With rVV10, we obtain for C10H14N4NiO10 (P-1) (remark: doubtful) a harmonic mean of the directional hole effective masses of 6.733 m0.